First-principles data

Crystal; Symmetry; Functional; La-site Vzz [×10²¹ V/m²]; Asymmetry parameter of the electric field gradient at La; La NQCC (absolute value) [MHz]; Frequency of the uppermost La NQR line [MHz]; Pd-site Vzz [×10²¹ V/m²]; Asymmetry parameter of the electric field gradient at Pd
Zn6PdLa; P4/mmm, no. 123; DFT (r2SCAN); 4.86; 0.00; 24.2; 5.19; 1.14; 0.00